First-principles data

crystal; space group; system; method; remark; result
In5NiMg; P4/mmm, #123; -; r²SCAN; -; "plasma frequency 6.94 eV; rms Fermi velocity 9.51 ×10⁵ m/s; resistivity times mean free path 10.4 ×10⁻¹⁶ Ω m²; lowest plasma frequency 6.83 eV; highest plasma frequency 6.99 eV; resistivity times mean free path along best axis 10.2 ×10⁻¹⁶ Ω m²"
C5H6AgClN2O4; P-1, #2; -; r2SCAN+rVV10; -; "electrons per atom (filled shells, N 2p) 3.9; band centre from the valence band top (filled shells, N 2p) -5.92 eV; electrons per atom (filled shells, H 1s) 0.6; band centre from the valence band top (filled shells, H 1s) -7.03 eV; electrons per atom (filled shells, Cl 3p) 1.4; band centre from the valence band top (filled shells, Cl 3p) -8.80 eV"
CdI2-type HfTe2; -; -; optB86b-vdW; -; energy of formation -0.82 eV per atom
Co2LuGe2; I4/mmm, #139; -1.5% uniaxial strain along [001]; MACE-MPA-0 (machine-learned potential); -; volume 15.5 Å³ per atom
Li3MnPu2S6; C2/m; -; r²SCAN; -; net moment 0.33 μB per atom
crystalline HfMoC2/a-HfSiO4 stack, interfacial oxygen 4.5 nm⁻²; -; -; r2SCAN with HSE06 band edges; "a learned potential made the glass; doubtful"; hole barrier 4.496 eV
MoFe2O6; C222, #21; -; r2SCAN+U; -; "density 4.86 g/cm³; energy above competing phases 105 meV/atom"
AlGa3La3; P-1, #2; neutral missing lanthanum atom (next to 2 Al, 6 Ga and 4 La), 28-atom cell, from the pure elements; HSE; doubtful: it includes the strain energy of another functional's geometry; defect formation energy 2.75 eV
Zn2Ba3O5; Cmce, #64; -; r²SCAN; -; "density 5.91 g/cm³; energy above competing phases 28 meV/atom; cohesive energy 4.68 eV/atom"
(120)-oriented wurtzite-stannite ZnCu2GeS4 surface; Pmn21, #31; CuS-terminated, with ZnS and CuS beneath, from the bulk band edges; r²SCAN; -; surface electron affinity 3.99 eV
PrTlP2S7; P21/c, #14; -; r2SCAN+rVV10; -; "mean Bader charge (Tl) 0.70 e; mean Bader charge (Pr) 1.99 e; mean Bader charge (P) 1.62 e; mean Bader charge (S) -0.85 e"
SrMgSn2Al; I-4m2; -; HSE; -; density of states within about 0.2 eV of the Fermi level 0.294 states/eV per atom
AuBa2P; Cmcm, #63; -; r2SCAN+rVV10; without scattering by electrons; "lattice thermal conductivity along a at 300 K by the Boltzmann equation in r2SCAN 2.07 W/(m K); lattice thermal conductivity along b at 300 K by the Boltzmann equation in r2SCAN 0.60 W/(m K); lattice thermal conductivity along c at 300 K by the Boltzmann equation in r2SCAN 2.30 W/(m K); mean lattice thermal conductivity with one isotope of each element at 300 K by the Boltzmann equation in r2SCAN 1.66 W/(m K); lattice thermal conductivity in its best direction at 300 K by the Boltzmann equation in r2SCAN 2.30 W/(m K)"
TaAg2F8; C2/m, #12; -; r2SCAN+rVV10; -; "nearest neighbours (Ta–F) 1.90 Å; nearest neighbours (Ag–F) 2.22 Å"
PdK2RbF5; P4/mbm, #127; conduction electrons; r2SCAN + SOC; The electrons are so heavy that they may hop rather than move in bands, which the calculation assumes; "Seebeck coefficient at 300 K (doping 1e+18 per cm³) -811 μV/K; Seebeck coefficient at 300 K (doping 1e+19 per cm³) -613 μV/K; Seebeck coefficient at 300 K (doping 1e+20 per cm³) -414 μV/K; Seebeck coefficient at 300 K (doping 1e+21 per cm³) -209 μV/K"
LaYC; P3m1; -; r2SCAN+rVV10; -; "exfoliation energy 84.2 meV/Å²; exfoliation energy 322 meV/atom; exfoliation energy from a better stacking 87.8 meV/Å²; layer states at Fermi level 0.58 per eV per atom; layer step in vacuum level 0.69 eV"
CsLiI2; P4/nmm; -1.5% uniaxial strain along [001]; GW (G0W0@r2SCAN); -; theoretical smallest direct gap 6.189 eV
AlSb/Al0.5Ga0.5Sb heterostructure (substrate: InAs(110)); -; -; HSE06 + SOC; -; "electron barrier from the first layer into the second -0.028 eV; hole barrier from the first layer into the second -0.215 eV; theoretical first layer's gap 1.362 eV; theoretical second layer's gap 1.118 eV"
Ga4CdSb4Se; R3m, #160; selenium-on-antimony antisite defect, site 3a at 0 0 0.95, in the growth that favours it most; r2SCAN+rVV10 with HSE06 band edges; -; "formation energy with Fermi level at valence band top (charge +1) 0.15 eV; formation energy with Fermi level at valence band top (charge 0) 0.94 eV"
HfO2 glass; -; interstitial titanium atom, mean over sites; r²SCAN; "the same calculation in HSE06 failed its lab check; a learned potential made the glass"; "transition level above valence band (+4/+3) 2.26 eV; transition level above valence band (+3/+2) 3.12 eV; transition level above valence band (+2/+1) 3.55 eV; transition level above valence band (+1/0) 3.86 eV; transition level above valence band (+2/0) 3.71 eV"
InSbS; Cm, #8; -; r2SCAN and r2SCAN+rVV10; -; "largest Pockels coefficient 7.81 pm/V; largest n3r 238 pm/V; largest n3r over the permittivity along the field 16.2 pm/V"
Sb4O7; P-1; -; r2SCAN + SOC; -; "valence spin splitting 0.00 meV; valence spin splitting coefficient α 0.00 eV Å; conduction spin splitting 0.00 meV; conduction spin splitting coefficient α 0.00 eV Å"
Pt4SrGe2; P42/mnm, #136; -; r²SCAN; -; states at the Fermi level 0.41 per eV per atom
Cs2CdS2; Ibam; +1.6% biaxial strain in the (010) plane, other dimensions held; r²SCAN; -; "lowest optical phonon at the zone centre (negative if imaginary) 37.75 cm⁻¹; mean electronic relative permittivity 3.710; long-wavelength refractive index (mean over directions) 1.926"